Simulation summary

Calculations on AsCa4ClSSe (I-4m2) with GGA-PBEsol yield a formation energy per atom of -1.92 eV atom⁻¹.